Computed values

[r2SCAN+U] NiO (space group Fm-3m): spontaneous magnetization = 0.00 T, energy advantage of parallel spin alignment over the best alternative arrangement = -109.6 meV per magnetic atom
[r2SCAN+U] Ac3CoO6 (space group Cmc21): spontaneous magnetization = 0.27 T
[r2SCAN] Ni6IrPd (space group P4/mmm): spontaneous magnetization = 0.76 T, spin polarization at the Fermi level = -69 %
[r2SCAN] LaY3Ni2 (space group C2/m): spontaneous magnetization = 0.025 T, spin polarization at the Fermi level = 10 %
[r2SCAN+U] Mn2InGaO6 (space group R3): spontaneous magnetization = 0.87 T
[r2SCAN] CrFe₃B₂ (space group Fmm2): spontaneous magnetization = 1.54 T, spin polarization at the Fermi level = -27 %
[r2SCAN+U] CuCoCrF₆ (space group P3̄1c): spontaneous magnetization = 0.65 T
[r2SCAN+rVV10] Na₃GdBr₃Cl₃ (space group R3): spontaneous magnetization = 0.29 T
[r2SCAN] LaCeCu₂Ge₂ (space group P3̄m1): spontaneous magnetization = 0.094 T, spin polarization at the Fermi level = 51 %
[r2SCAN+U] V₄OF₁₁ (space group P1̄): spontaneous magnetization = 0.41 T
[r2SCAN] CeGdNi2As2 (space group P-3m1): spontaneous magnetization = 0.83 T, spin polarization at the Fermi level = 60 %
[r2SCAN+U] CsPuIrO6 (space group C2/m): spontaneous magnetization = 0.056 T, spin polarization at the Fermi level = 17 %
[r2SCAN] K2MoH7 (space group C2/c): spontaneous magnetization = 0.11 T
[r2SCAN] MnNi₂Pd (space group P4/mmm): spontaneous magnetization = 1.28 T, spin polarization at the Fermi level = -40 %
[r2SCAN] HfFe₄In (space group F4̄3m): spontaneous magnetization = 1.17 T, spin polarization at the Fermi level = -61 %
[r2SCAN+rVV10] Na₆AgBr₈ (space group Fm3̄m): spontaneous magnetization = 0.029 T, spin polarization at the Fermi level = -100 %
[r2SCAN+rVV10] Pa₂I₈Cl (space group C2/m): spontaneous magnetization = 0.021 T
[r2SCAN] Cr₅MnCo₆ (space group Cmmm): spontaneous magnetization = 1.63 T, spin polarization at the Fermi level = 82 %
[r2SCAN] NiPd₈Pt₂ (space group C2/m): spontaneous magnetization = 0.31 T, spin polarization at the Fermi level = -47 %
[r2SCAN+U] Cs₃Sr₂NpO₆ (space group C2/m): spontaneous magnetization = 0.096 T
[r2SCAN+U] Y2CuPdO6 (space group P21/c): spontaneous magnetization = 0.10 T
[r2SCAN+rVV10] Rb₂YUSe₄ (space group P2/m): spontaneous magnetization = 0.14 T
[r2SCAN+U] LiCeIn₂Br₆ (space group P2₁/c): spontaneous magnetization = 0.036 T
[r2SCAN+U+rVV10] K3Mn2I8 (space group R-3m): spontaneous magnetization = 0.19 T, spin polarization at the Fermi level = 100 %
[r2SCAN] La5CoRh (space group P21/m): spontaneous magnetization = 0.017 T, spin polarization at the Fermi level = -1 %
[r2SCAN] BaSr2RhIn (space group P4/mmm): spontaneous magnetization = 0.054 T, spin polarization at the Fermi level = -8 %
[r2SCAN] Ba7Sc7F34 (space group C2/m): spontaneous magnetization = 0.015 T
[r2SCAN] RhH (space group Fm3̄m): spontaneous magnetization = 0.52 T, spin polarization at the Fermi level = -43 %
[r2SCAN+U] Ca₁₂Co₇FeO₂₄ (space group P2): spontaneous magnetization = 0.024 T
[r2SCAN] Ba₂ZnSi₂ (space group C2/m): spontaneous magnetization = 0.013 T, spin polarization at the Fermi level = 33 %
[r2SCAN] Mn₂CrGa (space group Fm3̄m): spontaneous magnetization = 0.84 T, spin polarization at the Fermi level = -26 %
[r2SCAN] SrY₃Ir (space group P2₁/m): spontaneous magnetization = 0.004 T, spin polarization at the Fermi level = 1 %